1. rhombohedral Tl3TaSe3S in R3m: r²SCAN with spin–orbit coupling spin-orbit-induced spin splitting in the valence band 21 meV, VB spin-splitting coefficient α 0.44 eV Å, conduction-band spin splitting 25 meV, conduction-band spin-splitting coefficient α 0.27 eV Å
2. monoclinic C2H10N2O6P2Zn2 in P2_1/c, chlorine at the oxygen position (ClO), site multiplicity 4, Wyckoff letter e, coordinates 0.43 0.73 0.2: r²SCAN+rVV10 with HSE06 band edges emission bandwidth at 300 K for hole capture by a center of charge 0 0.99 eV
3. Zr3AlC2 MAX phase(0001), Al-terminated, with Zr beneath and, on the other side, Zr-terminated, with C beneath: r2SCAN averaged surface energy E_surf 1.91 J/m², mean tensile surface stress averaged over in-plane directions 1.6 N/m
4. monoclinic Sc6CO2N3 in C2/m: r2SCAN modulus of rigidity 153 GPa, modulus of elasticity 366 GPa, Poisson's ratio ν 0.19, ρ 4.30 g/cm³, bulk modulus 198 GPa, elastic anisotropy (universal index) 0.01
5. Cs4HfSeS3 in P-43n: r²SCAN+rVV10 modulus of rigidity 5 GPa, modulus of elasticity 15 GPa
6. orthorhombic LaCu3Zn2 in Cmcm: r2SCAN plasma energy ħω_p 3.57 eV, rms Fermi velocity ⟨v_F²⟩^(1/2) 4.78 ×10⁵ m/s, ρλ 20.2 ×10⁻¹⁶ Ω m², plasma frequency along the direction where it is lowest 3.15 eV, maximum plasma energy ħω_p 3.85 eV, resistivity–mean free path product along the best axis 17.7 ×10⁻¹⁶ Ω m²
7. hexagonal Zr5Pb3S in P6_3/mcm: r2SCAN Zr 4d contribution to N(EF) in states per eV per Zr atom 0.69, Pb 6s contribution to N(EF) in states per eV per Pb atom 0.005, Pb 6p contribution to N(EF) in states per eV per Pb atom 0.063, S 3p contribution to N(EF) in states per eV per S atom 0.062
8. monoclinic Ba4CuN3 in C2/m: r2SCAN heat of formation -0.50 eV atom⁻¹
9. rhombohedral La7ReBr12 in R-3: r²SCAN+rVV10 average La Bader charge 1.60 e, average Re Bader charge -2.35 e, average Br Bader charge -0.74 e
10. tetragonal CuGa2AsS2 in I-4m2: HSE06 with spin–orbit coupling σ/τ at zero doping and T = 600 K 5.8e-05 ×10¹⁸ per Ω m s, σ/τ at zero doping and T = 900 K 0.0048 ×10¹⁸ per Ω m s
11. orthorhombic magnesium selenite in Pnma, fluorine at the oxygen position (FO), 8d site (0.18, 0.08, 0.36), growth conditions most favorable to the defect: r²SCAN with HSE06 band edges defect formation energy with EF halfway between the VBM and CBM 1.83 eV
12. hexagonal VIrGa in P-62m: r2SCAN N(EF) 0.32 per eV per atom
13. monoclinic Fe5Co4Ge(101) in C2/m: r2SCAN electron work function 4.83 eV
14. Ba2BiSbS5 in Cmc21, electrons: HSE06 with spin–orbit coupling Seebeck coefficient at 300 K and a carrier concentration of 1e+18 cm⁻³ -328 μV/K, Seebeck coefficient at 300 K and a carrier concentration of 1e+19 cm⁻³ -224 μV/K, Seebeck coefficient at 300 K and a carrier concentration of 1e+20 cm⁻³ -78 μV/K, Seebeck coefficient at 300 K and a carrier concentration of 1e+21 cm⁻³ -35 μV/K
15. tetragonal CaAl2SiO4(OH)4 in I4_1/a, for T = 300 K: r2SCAN median group velocity vg of the heat carriers 3.8 km/s
16. rhombohedral RhPdPt2 in R-3m: r2SCAN average Rh Bader charge 0.20 e, average Pd Bader charge 0.07 e, average Pt Bader charge -0.14 e